Within r²SCAN, monoclinic Ca$_2$Cu(PO$_4$)$_2$ (C2/m, monoclinic) is found to have a distance to the next valence band of its spin of 0.54 eV.
Within r²SCAN+U, huntite-type terbium iron borate is found to have a distance to the next valence band of its spin of 0.15 eV.
Within r²SCAN, orthorhombic copper cadmium platinum oxide (CuCdPtO$_4$) (Imma, orthorhombic) is found to have a distance to the next valence band of its spin of 0.09 eV.
Within r²SCAN+rVV10, Na3NpSb2Se6 (C2/m) is found to have a distance to the next valence band of its spin of 0.07 eV.
Within r²SCAN, RbCdPdF6 (Imma) is found to have a distance to the next valence band of its spin of 0.00 eV.
PdF2-type nickel fluoride was studied in r²SCAN+U, where its distance to the next valence band of its spin equals 0.13 eV.
Within r²SCAN+rVV10, tetragonal Cu$_2$MnSiTe$_4$ (I$\bar{4}$2m, tetragonal) is found to have a distance to the next valence band of its spin of 0.01 eV.
monoclinic cesium cerium yttrium telluride (Cs$_3$CeY$_2$Te$_6$) (C2/m, monoclinic) was studied in r²SCAN+rVV10, where its distance to the next valence band of its spin equals 0.73 eV and its distance to the valence top of the other spin equals 0.69 eV.
2H-vanadium disulfide was studied in r²SCAN+rVV10, where its distance to the next valence band of its spin equals 0.00 eV.
tetragonal Zn$_2$MnPN$_4$ (I$\bar{4}$2m, tetragonal) was studied in r²SCAN, where its distance to the next valence band of its spin equals 0.11 eV.
Within r²SCAN, SrCu2F6 (C2/m) is found to have a distance to the next valence band of its spin of 0.00 eV.
monoclinic magnesium manganese vanadium oxide (MgMnV$_2$O$_6$) (Cm, monoclinic) was studied in r²SCAN+U, where its distance to the next valence band of its spin equals 0.04 eV.